Simulation summary

| formula | space group | theory | result |
|---|---|---|---|
| AgCuCoSn | Pmmm | LAK | volume of the unit cell (Z = 1) 63.42 Å³; volume per atom 15.86 Å³ |
| In2Ga2Sb3P | R3m | PET-MAD-S 1.6 (machine-learned potential) | volume of the conventional unit cell (hexagonal axes) 714.6 Å³; number of formula units Z 3 |